We ran PBEsol+DMFT at 600 K with a fixed double counting on V3C2 in Cmcm and found that its magnetic-ion PDOS normalized to the total DOS at the poorer DMFT gap edge (0 when the gap is absent or determined by a wide band) is 0.00 %.
We ran DFT-r2SCAN on Gd2CCl in R-3m and found that its Vzz(Cl) is 2.27 ×10²¹ V/m², its electric field gradient asymmetry η at the chlorine nucleus is 0.00, its Cl quadrupolar coupling constant CQ (absolute value) is 4.49 MHz and its highest-frequency Cl NQR line is 2.24 MHz.